Computed values

With r²SCAN, we obtain for LiCo6SbN2 (Fm-3m) a unit-cell volume (Z = 4) of 435.6 Å³.
With HSE, we obtain for PbSnGe2Te4 (#160) a unit-cell volume (hexagonal axes) of 735.1 Å³, a number of atoms in the cell of 24 and a volume per atom of 30.63 Å³.
With GGA-PBEsol, we obtain for SrAl2P2 (#194) a unit-cell volume of 223.9 Å³ and a number of atoms in the cell of 10.
With PBE0, we obtain for SrCd3O4 (R-3c) a unit-cell volume (hexagonal axes, Z = 6) of 671.5 Å³.
With LDA, we obtain for Cd3BiPAs2 (#187) a unit-cell volume of 202.5 Å³ and a number of formula units Z of 1.
With r²SCAN, we obtain for Ba3NiRu2Ir3Sb6 (F222) a unit-cell volume of 1493 Å³, a number of atoms in the cell of 60 and a volume per atom of 24.89 Å³.
With GGA-PBEsol, we obtain for CsCl-type PdBe a unit-cell volume (2 atoms) of 21.93 Å³.
With HSE, we obtain for NaBaSrO6I (#216) a unit-cell volume (40 atoms) of 559.0 Å³ and a volume per atom of 13.97 Å³.